| Crystal | Space group | Theory | Bandgap difference (lowest direct − fundamental, DD-r2SCANH) [eV] |
|---|---|---|---|
| LaTaN3 | C2/m | DD-r2SCANH with spin-orbit coupling | 0.21 |